Calculated properties

According to vdW-DF2, BaAlBSnO6 (R3, no. 146) has a volume of the unit cell (hexagonal axes, Z = 3) of 448.9 Å³ and a volume per atom of 14.96 Å³.
According to DFT-r2SCAN, yttrium manganese gallium germanide (YMn3GaGe) (P-6m2, no. 187) has a unit cell volume of 106.1 Å³, a number of atoms in the cell of 6 and a volume per atom of 17.68 Å³.
At the r2SCAN+rVV10 level, C18H22N2O6 (C2) shows a unit cell volume (Z = 2) of 865.0 Å³ and a volume per atom of 9.010 Å³.
According to DFT-r2SCAN, Li4TiO4 (I41/a) has a volume of the unit cell (Z = 4) of 331.6 Å³.
According to rVV10, Xe (P63/mmc, no. 194) has a unit-cell volume (2 atoms) of 108.7 Å³.
At the PET-OMat-S (machine-learned potential) level, Sc6Cu4AlIn intermetallic (I4/mmm, no. 139) shows a unit cell volume of 444.3 Å³, a number of formula units Z of 2 and a volume per atom of 18.51 Å³.
According to MACE-MPA-0 (machine-learned potential), ordered GaTa0.75Nb0.25O4 (C2, no. 5) has a cell volume V of 528.9 Å³ and a number of atoms in the cell of 48.
At the DFT-r2SCAN level, NaAlSiTe4 (I-4, no. 82) shows a volume of the conventional unit cell of 491.0 Å³ and a number of formula units Z of 2.
At the HSE06+D3 level, Ba2GaAs2F (Ibam, no. 72) shows a cell volume V (24 atoms) of 634.6 Å³.
At the SevenNet-0+D3(BJ) (machine-learned potential) level, sodium lithium fluoride (NaLi7F8) (Fm-3m, no. 225) shows a volume of the conventional unit cell of 550.9 Å³, a number of formula units Z of 4 and a volume per atom of 8.608 Å³.
According to DFT-r2SCAN, zinc aluminum selenide (ZnAl2Se4) (Fd-3m, no. 227) has a cell volume V (56 atoms) of 1188 Å³ and a volume per atom of 21.22 Å³.
According to r2SCAN+rVV10, K2ZnSn intermetallic (Cmcm, no. 63) has a conventional cell volume of 553.3 Å³ and a number of atoms in the cell of 16.
According to DFT-r2SCAN, zirconium titanium nitride (Zr3TiN5) (P63/mmc, no. 194) has a cell volume V of 220.1 Å³, a number of formula units Z of 2 and a volume per atom of 12.23 Å³.
At the PBE+U level, barium ruthenium chromium oxide (Ba3RuCrO7) (I4mm, no. 107) shows a volume of the unit cell of 349.0 Å³, a number of formula units Z of 2 and a volume per atom of 14.54 Å³.
According to r2SCAN+SOC, La5Cu4Al intermetallic (P4/mmm, no. 123) has a unit cell volume of 249.2 Å³ and a number of atoms in the cell of 10.
At the DFT-r2SCAN level, strontium tungsten oxide (Sr2WO5) (C2/m, no. 12) shows a volume of the conventional unit cell of 433.3 Å³, a number of atoms in the cell of 32 and a volume per atom of 13.54 Å³.
According to DFT-PBEsol, RbPtO6I (P312) has a conventional cell volume of 148.8 Å³ and a number of atoms in the cell of 9.
At the DFT-r2SCAN level, Pb3Hg2SeTe4 (R-3m) shows a volume of the unit cell (hexagonal axes) of 931.7 Å³ and a number of atoms in the cell of 30.
At the r2SCAN+D3(BJ) level, AlB7P8 (P-6m2, no. 187) shows a unit cell volume (16 atoms) of 271.5 Å³.
According to r2SCAN+D3(BJ), In4Ga2Te3Se3 (P3m1, no. 156) has a cell volume of 370.1 Å³ and a number of formula units Z of 1.
At the MACE-MPA-0 (machine-learned potential) level, scandium titanium zinc carbide (Sc2TiZnC) (P4/mmm, no. 123) shows a conventional cell volume of 83.77 Å³, a number of formula units Z of 1 and a volume per atom of 16.75 Å³.
At the rev-vdW-DF2 level, Os3O6Br5Cl (Fmm2) (remark: doubtful: it relaxed to a cell whose proportions differ from the given one's by over 8%) shows a volume of the unit cell of 1236 Å³, a number of formula units Z of 4 and a volume per atom of 20.61 Å³.
According to r2SCAN+rVV10, niobium platinum germanide (NbPtGe) (P63mc, no. 186) has a cell volume of 97.57 Å³ and a number of atoms in the cell of 6.
According to DFT (LDA), LiNbO3-type MgSnO3 has a unit cell volume (hexagonal axes, Z = 6) of 326.1 Å³ and a volume per atom of 10.87 Å³.
According to DFT-HSE06, HfZrRuZn intermetallic (I4/mmm, no. 139) has a conventional cell volume of 282.3 Å³ and a number of atoms in the cell of 16.
At the DFT-PBE level, NbW intermetallic (Pm-3m, no. 221) shows a unit-cell volume of 33.85 Å³, a number of atoms in the cell of 2 and a volume per atom of 16.92 Å³.
At the DFT-PBE level, Eu3BiN (Pm-3m) shows a cell volume (Z = 1) of 129.6 Å³.
According to PET-OMat-S (machine-learned potential), YFe4Al8 intermetallic (I4/mmm, no. 139) has a unit cell volume of 379.9 Å³ and a number of atoms in the cell of 26.
According to vdW-DF2, SnV2S5Te (P3m1) has a unit-cell volume of 206.7 Å³ and a number of formula units Z of 1.
According to r2SCAN+U, magnesium nickel iridium oxide (Mg2NiIrO6) (R3, no. 146) has a cell volume (hexagonal axes, Z = 3) of 307.5 Å³ and a volume per atom of 10.25 Å³.
At the DFT-PBEsol level, Mg2Zn4Sb3As (Cm) shows a conventional cell volume of 437.4 Å³ and a number of atoms in the cell of 20.
At the r2SCAN+D3(BJ) level, magnesium zinc oxide (Mg2ZnO3) (Immm, no. 71) shows a cell volume V of 111.7 Å³, a number of formula units Z of 2 and a volume per atom of 9.310 Å³.